Simulation summary

At the r2SCAN level, CuLa (Pnma, No. 62) shows a volume per atom of 25 Å^3/atom.

According to r2SCAN+U, SnNpKCl6 (P-31c, No. 163) has a main component Vzz of the EFG tensor at K of 0.24 ×10²¹ V/m², an EFG asymmetry (K) of 0.00, an abs(CQ) for K of 0.346 MHz, a max. NQR freq. (K) of 0.173 MHz, a main component Vzz of the EFG tensor at Sn of 2.22 ×10²¹ V/m² and an EFG asymmetry (Sn) of 0.00.

According to r2SCAN+rVV10, Al3GaN3Sb (P3m1, No. 156) (remark: without LO-TO splitting) has an ω_max(Γ) of 786 cm⁻¹.

At the HSE06 level, Au3Sc2Sb3 (Imm2, No. 44) shows a calculated bandgap energy of 0.3 eV.